Simulation summary

C1 Ce1 F1 N2 (Cmcm, No. 63); r²SCAN; energy above the ground-state hull 0.0 meV atom⁻¹; cohesive energy per atom 6.24 eV per atom; crystal density 5.11 g cm⁻³